Calculated properties

D019 Mn₃Ge
functional: DFT (PBEsol)
volume: 11.5 Å³ per atom

Au₂InAlS₂Se₂ in P1, No. 1
functional: r2SCAN meta-GGA
calculated smallest direct gap: 2.222 eV

Na₂NbSe₃ in P6₃/mcm, No. 193, bands: r2scan, kelvin: 300
functional: r2SCAN+DMFT on the frontier bands at 300 K
instantaneous local moment along one axis by DMFT on the frontier bands: 1.02 μB

α-TeO₂ in P4₁2₁2, No. 92
functional: HISS
calculated band gap: 4.76 eV
experiment: optical gap = 3.5 eV

Ba₃Bi₂Te₂S₄ in R-3m, No. 166
functional: r2SCAN+rVV10 and r2SCAN
strongest Raman line: 104 cm-1
strongest Raman line percent of area: 70
strongest Raman line efficiency: 19000 ×10⁻⁹ per cm per sr
total Raman efficiency: 28000 ×10⁻⁹ per cm per sr
mean electronic permittivity: 8.63

SiH3Br in Cmc21
functional: DFT-LDA
hole mass (harmonic mean over directions): 0.970 m_e

Li₃RuO₄ in P2/c, No. 13, oxygen-site chlorine (next to 5 Li and 1 Ru), 1 in 16
functional: r2SCAN-L
net spin moment of the cell: 1 μB
largest spin moment on one atom: 1.854 μB

Cs₂LiTlBr₅ in Cmc2₁, No. 36
functional: r2SCAN+rVV10
mean Bader basin volume (Cs): 38.1 Å³
mean Bader basin volume (Li): 4.9 Å³
mean Bader basin volume (Tl): 26.5 Å³
mean Bader basin volume (Br): 43.2 Å³

SrSeO3 in P21/m, (010) surface, ending in O over SrSeO
functional: r2SCAN meta-GGA
calculated gap at face: 4.07 eV

La₂Pd₆Cu in C2/m, No. 12
functional: r2SCAN meta-GGA
field gradient Vzz (La): 1.49 ×10²¹ V/m²
field gradient's asymmetry (La): 0.38
quadrupole coupling size (La): 7.41 MHz
highest NQR line (La): 1.56 MHz
field gradient Vzz (Cu): -4.52 ×10²¹ V/m²
field gradient's asymmetry (Cu): 0.26

Ca2AgGa7 in P4mm
functional: r2SCAN meta-GGA
electrons per atom (filled shells, Ag 4d): 9.7
band centre from the Fermi level (filled shells, Ag 4d): -5.58 eV
electrons per atom (filled shells, Ga 4s): 1.1
band centre from the Fermi level (filled shells, Ga 4s): -6.60 eV
electrons per atom (filled shells, Ga 4p): 2.3
band centre from the Fermi level (filled shells, Ga 4p): -3.51 eV

BaPbMgBr₆ in P-31c, No. 163
functional: r2SCAN+rVV10
nearest neighbours (Mg–Br): 2.68 Å
nearest neighbours (Pb–Br): 3.01 Å
nearest neighbours (Ba–Br): 3.21 Å

PbSe2O5 in P21/c
functional: r2SCAN meta-GGA
vibrational free energy (50 K): 58 meV/atom
vibrational free energy (100 K): 54 meV/atom
vibrational free energy (200 K): 37 meV/atom
vibrational free energy (298 K): 13 meV/atom
vibrational free energy (600 K): -100 meV/atom
vibrational free energy (1000 K): -305 meV/atom

Pt₅CdSi in P4/mmm, No. 123
functional: PET-OMat-S (machine-learned potential)
elastic constant C44: 52.24 GPa
Poisson's ratio (Hill average): 0.371
longitudinal speed of sound in a polycrystal: 3.958 km/s
transverse speed of sound in a polycrystal: 1.790 km/s
elastic Debye temperature: 237.2 K

SnGeHfO₆ in P312, No. 149
functional: MACE-MPA-0+D3(BJ) (machine-learned potential)
lowest optical phonon at the zone centre (negative if imaginary): 88.04 cm⁻¹

CsPbCoCl₅ in C2/c, No. 15
functional: r2SCAN+U+rVV10 shifted to the HSE06 gap
refractive index at long wavelengths: 1.77
electronic permittivity: 3.14
refractive index at 589 nm: 1.81
birefringence at long wavelengths: 0.038
birefringence at 589 nm: 0.040
Abbe number: 26